1. zinc-blende GaSb (F-43m): GGA-PBEsol theoretical band gap 0.00 eV [experiment: band gap 0.72 eV (sphalerite)]
2. germylrubidium (R3m): GW (G0W0 from r2SCAN) theoretical band gap 5.15 eV
3. V2O3F4 (P-1): r2SCAN+U theoretical band gap 2.34 eV
4. antifluorite sodium selenide (Fm-3m), -2% biaxial strain parallel to (110): GGA-PBE theoretical band gap 2.14 eV